Calculated properties

With r²SCAN, we obtain for SrPdAl [P4/nmm] a lightness in the CIE L*a*b* color space of 87, a colour parameter a* of -3, a CIELAB b* of 16 and a C*ab of 16.